[r2SCAN] monoclinic In-Ga-Sn compound In4Ga3Sn [Pc]: mean Bader basin volume V_Bader of In = 25.1 Å3, mean Bader basin volume V_Bader of Ga = 21.0 Å3, mean Bader basin volume V_Bader of Sn = 27.6 Å3
[r2SCAN] La3Pt2Al9 [Immm]: mean Bader basin volume V_Bader of La = 22.4 Å3, mean Bader basin volume V_Bader of Pt = 35.1 Å3, mean Bader basin volume V_Bader of Al = 16.5 Å3
[r2SCAN] cubic Ta3CoAl2C (tantalum cobalt aluminum carbide) [Fd-3m]: mean Bader basin volume V_Bader of Ta = 14.9 Å3, mean Bader basin volume V_Bader of Co = 22.1 Å3, mean Bader basin volume V_Bader of Al = 9.0 Å3, mean Bader basin volume V_Bader of C = 11.1 Å3
[r2SCAN+rVV10] monoclinic Na3Ac2NpTe6 (sodium actinium neptunium telluride) [C2/m]: mean Bader basin volume V_Bader of Na = 10.5 Å3, mean Bader basin volume V_Bader of Ac = 27.1 Å3, mean Bader basin volume V_Bader of Np = 24.4 Å3, mean Bader basin volume V_Bader of Te = 52.0 Å3
[r2SCAN] tetragonal La-Cu-Au-Ga compound La2Cu4AuGa3 [P-4m2]: mean Bader basin volume V_Bader of La = 21.9 Å3, mean Bader basin volume V_Bader of Cu = 16.2 Å3, mean Bader basin volume V_Bader of Au = 23.1 Å3, mean Bader basin volume V_Bader of Ga = 18.2 Å3
[r2SCAN] monoclinic Y6Se5S [C2/m]: mean Bader basin volume V_Bader of Y = 16.1 Å3, mean Bader basin volume V_Bader of Se = 31.7 Å3, mean Bader basin volume V_Bader of S = 27.6 Å3
[r2SCAN] rhombohedral Ba-Au-Ga compound BaAuGa2 [R-3m]: mean Bader basin volume V_Bader of Ba = 29.6 Å3, mean Bader basin volume V_Bader of Au = 28.4 Å3, mean Bader basin volume V_Bader of Ga = 22.0 Å3
[r2SCAN+rVV10] trigonal LiTlPaCl6 (lithium thallium protactinium chloride) [P-31c]: mean Bader basin volume V_Bader of Li = 3.7 Å3, mean Bader basin volume V_Bader of Tl = 32.5 Å3, mean Bader basin volume V_Bader of Pa = 19.7 Å3, mean Bader basin volume V_Bader of Cl = 34.3 Å3
[r2SCAN+rVV10] rhombohedral K8HI4Br3 [R-3m]: mean Bader basin volume V_Bader of K = 23.1 Å3, mean Bader basin volume V_Bader of H = 31.6 Å3, mean Bader basin volume V_Bader of I = 60.1 Å3, mean Bader basin volume V_Bader of Br = 48.6 Å3
[r2SCAN] Zr6PdSb2 [P-62m]: mean Bader basin volume V_Bader of Zr = 18.3 Å3, mean Bader basin volume V_Bader of Pd = 26.3 Å3, mean Bader basin volume V_Bader of Sb = 31.0 Å3
[r2SCAN] tetragonal Cu-Ag-Au compound Cu2AgAu3 [P4/mmm]: mean Bader basin volume V_Bader of Cu = 10.9 Å3, mean Bader basin volume V_Bader of Ag = 15.8 Å3, mean Bader basin volume V_Bader of Au = 18.4 Å3
[r2SCAN+rVV10] triclinic C4H16B5NO11 [P1]: mean Bader basin volume V_Bader of C = 8.2 Å3, mean Bader basin volume V_Bader of H = 4.3 Å3, mean Bader basin volume V_Bader of B = 1.5 Å3, mean Bader basin volume V_Bader of O = 17.0 Å3, mean Bader basin volume V_Bader of N = 12.3 Å3
[r2SCAN+rVV10] C10H11NO3S [P-1]: mean Bader basin volume V_Bader of C = 9.6 Å3, mean Bader basin volume V_Bader of H = 6.3 Å3, mean Bader basin volume V_Bader of O = 17.1 Å3, mean Bader basin volume V_Bader of N = 15.5 Å3, mean Bader basin volume V_Bader of S = 5.8 Å3
[r2SCAN] monoclinic La-Co-Au compound La8Co3Au2 [C2/m]: mean Bader basin volume V_Bader of La = 30.4 Å3, mean Bader basin volume V_Bader of Co = 25.2 Å3, mean Bader basin volume V_Bader of Au = 43.7 Å3
[r2SCAN+rVV10] triclinic C22H30CdCl2N10O6S2 [P-1]: mean Bader basin volume V_Bader of Cl = 32.3 Å3
[r2SCAN+rVV10] hexagonal Ba-Rh-Cu compound Ba2RhCu [P6_3/mmc]: mean Bader basin volume V_Bader of Ba = 45.0 Å3, mean Bader basin volume V_Bader of Rh = 28.0 Å3, mean Bader basin volume V_Bader of Cu = 19.7 Å3
[r2SCAN] rhombohedral La-Ru-Zn compound La4Ru2Zn [R-3m]: mean Bader basin volume V_Bader of La = 26.5 Å3, mean Bader basin volume V_Bader of Ru = 31.8 Å3, mean Bader basin volume V_Bader of Zn = 24.0 Å3
[r2SCAN] orthorhombic La2YTaO7 (lanthanum yttrium tantalum oxide) [Cmcm]: mean Bader basin volume V_Bader of La = 18.0 Å3, mean Bader basin volume V_Bader of Y = 13.6 Å3, mean Bader basin volume V_Bader of Ta = 9.1 Å3, mean Bader basin volume V_Bader of O = 14.6 Å3
[r2SCAN] rhombohedral Fe3CuSb12 (iron copper antimonide) [R-3]: mean Bader basin volume V_Bader of Fe = 13.5 Å3, mean Bader basin volume V_Bader of Cu = 15.1 Å3, mean Bader basin volume V_Bader of Sb = 27.3 Å3
[r2SCAN] B2 TbZn: mean Bader basin volume V_Bader of Tb = 19.6 Å3, mean Bader basin volume V_Bader of Zn = 25.6 Å3
[r2SCAN] monoclinic Cu-Ga compound Cu3Ga4 [C2/m]: mean Bader basin volume V_Bader of Cu = 13.5 Å3, mean Bader basin volume V_Bader of Ga = 16.1 Å3
[r2SCAN] triclinic K2Ni2ZrS4 (potassium nickel zirconium sulfide) [P-1]: mean Bader basin volume V_Bader of K = 19.9 Å3, mean Bader basin volume V_Bader of Ni = 12.3 Å3, mean Bader basin volume V_Bader of Zr = 12.6 Å3, mean Bader basin volume V_Bader of S = 26.4 Å3
[r2SCAN] monoclinic K4(H6TeO6)(P4O12)·2H2O [C2/c]: mean Bader basin volume V_Bader of K = 20.1 Å3, mean Bader basin volume V_Bader of H = 1.8 Å3, mean Bader basin volume V_Bader of P = 2.9 Å3, mean Bader basin volume V_Bader of Te = 8.4 Å3, mean Bader basin volume V_Bader of O = 17.3 Å3
[r2SCAN+rVV10] monoclinic HgAu2Cl8 (mercury gold chloride) [C2/c]: mean Bader basin volume V_Bader of Hg = 20.2 Å3, mean Bader basin volume V_Bader of Au = 19.6 Å3, mean Bader basin volume V_Bader of Cl = 28.4 Å3
[r2SCAN+rVV10] PdSnTe3 [C2/m]: mean Bader basin volume V_Bader of Pd = 23.8 Å3, mean Bader basin volume V_Bader of Sn = 25.5 Å3, mean Bader basin volume V_Bader of Te = 37.9 Å3
[r2SCAN+U] rhombohedral Tl2Co3AcF12 (thallium cobalt actinium fluoride) [R-3]: mean Bader basin volume V_Bader of Tl = 30.3 Å3, mean Bader basin volume V_Bader of Co = 8.5 Å3, mean Bader basin volume V_Bader of Ac = 19.4 Å3, mean Bader basin volume V_Bader of F = 14.1 Å3
[r2SCAN] LaPdPb [P-62m]: mean Bader basin volume V_Bader of La = 22.9 Å3, mean Bader basin volume V_Bader of Pd = 24.2 Å3, mean Bader basin volume V_Bader of Pb = 28.0 Å3
[r2SCAN] CsPtWO6 [Imma]: mean Bader basin volume V_Bader of Cs = 34.6 Å3, mean Bader basin volume V_Bader of Pt = 11.6 Å3, mean Bader basin volume V_Bader of W = 8.6 Å3, mean Bader basin volume V_Bader of O = 13.2 Å3
[r2SCAN] tetragonal Ca5Au2Ge (calcium gold germanide) [I4/mcm]: mean Bader basin volume V_Bader of Ca = 16.6 Å3, mean Bader basin volume V_Bader of Au = 41.6 Å3, mean Bader basin volume V_Bader of Ge = 55.7 Å3
[r2SCAN+rVV10] K2RhBr5 [Cmcm]: mean Bader basin volume V_Bader of K = 21.7 Å3, mean Bader basin volume V_Bader of Rh = 14.9 Å3, mean Bader basin volume V_Bader of Br = 35.5 Å3
[r2SCAN+rVV10] tetragonal BaIrGeBi [P4/nmm]: mean Bader basin volume V_Bader of Ba = 28.1 Å3, mean Bader basin volume V_Bader of Ir = 22.4 Å3, mean Bader basin volume V_Bader of Ge = 22.2 Å3, mean Bader basin volume V_Bader of Bi = 36.9 Å3
[r2SCAN] monoclinic Sr2ScNpS6 (strontium scandium neptunium sulfide) [P2_1/c]: mean Bader basin volume V_Bader of Sr = 19.0 Å3, mean Bader basin volume V_Bader of Sc = 10.2 Å3, mean Bader basin volume V_Bader of Np = 17.9 Å3, mean Bader basin volume V_Bader of S = 29.8 Å3